## Bi2GeSb2Te7 [No. 164]
HSE06 results
calculated band gap: 0.7 eV